Within r2SCAN+rVV10, rhombohedral NpHo3Cs3S8 [R-3m] is found to have a principal component of the electric field gradient at the cesium site of -15.5 ×10²¹ V/m², an electric field gradient asymmetry η at the cesium nucleus of 0.50, a size of the Cs NMR quadrupolar coupling CQ of 1.29 MHz and a highest Cs NQR frequency of 0.269 MHz.